Computed values

- Ti3MoRh2 (P4/mmm): r2SCAN meta-GGA cell volume (6 atoms) 90.18 Å³
- Mg3InTe4 (Cmmm): r2SCAN meta-GGA volume of the conventional unit cell (Z = 2) 438.7 Å³
- CoSbO4 (P21212): r2SCAN+U unit cell volume 128.4 Å³, number of atoms in the cell 12
- HgIrF6 (R-3): HSE06 hybrid DFT unit cell volume (hexagonal axes) 368.6 Å³, number of atoms in the cell 24, volume per atom 15.36 Å³